DFT results

HSE06 hybrid DFT run on Sc2Al2AsS3 [Imm2, No. 44] finished: computed energy gap = 0.00 eV
HSE06 hybrid DFT run on La3YS4 [Cmmm, No. 65] finished: computed energy gap = 0.00 eV
r2SCAN meta-GGA run on TiNb5 [C2/m, No. 12], (11-2)-oriented surface finished: surface energy γ = 2.16 J m-2
r2SCAN meta-GGA run on BaPdP [P63/mmc] finished: phonon contribution to the basal-plane electrical resistivity at room temperature = 22.37 micro-ohm cm, λ_ep = 0.490, electron mean free path at room temperature = 5.830 nm